Calculated properties

## TaMoRh6 (No. 123)
r²SCAN results
atomic volume: 14 Å³/atom